Computed values

crystal & space group & method & remark & enthalpy of formation [eV/atom] \\
\hline
PbFeNpO$_{6}$ & P$\bar{3}$1c & r2SCAN+U & - & -1.98 \\
CsLaZnTe$_{3}$ & Cmcm & r2SCAN+rVV10 & - & -1.35 \\
Bi$_{2}$Cu$_{2}$HfO$_{4}$S$_{2}$ & I4/mmm & r2SCAN meta-GGA & - & -1.54 \\
In$_{3}$B$_{3}$As$_{4}$Sb$_{2}$ & P3m1 & DFT (PBEsol) & - & 0.35 \\
Ca$_{3}$Cu$_{2}$Zn$_{2}$P$_{4}$ & P$\bar{3}$m1 & r2SCAN meta-GGA & - & -0.93 \\
HfPdGe & P-6m2 & DFT (PBEsol) & - & -0.79 \\
SrBiAgSe3 & Cmcm & MACE-MPA-0 (machine-learned potential) & - & -0.84 \\
ScMoSnN & P$\bar{6}$m2 & HSE06 hybrid DFT & doubtful: it includes the strain energy of another functional's geometry & -0.72 \\